Calculated properties

## BaAlSn (P-6m2)
DFT-PBEsol results
volume of the unit cell (3 atoms): 93.62 Å³